Calculated properties

r2SCAN run on BaIr in P63/mmc finished: volume of the unit cell = 121.2 Å³, number of formula units Z = 2